Computed values

1. TaTi2Ni6Al3 [Immm]: optB86b-vdW (remark: doubtful: it includes the strain energy of another functional's geometry) formation energy from the elements -0.58 eV per atom